DFT results

Task: estimate the optB88-vdW result for MgLi₂SiSe₄ (space group I-42m, tetragonal).
Answer: reciprocal of the direction-averaged inverse hole effective mass 1.237 m_0, isotropic shear modulus μ (Hill approximation) 15.74 GPa, Young's modulus (Voigt–Reuss–Hill average) 41.54 GPa, c11 55.98 GPa, c12 36.28 GPa and c13 29.24 GPa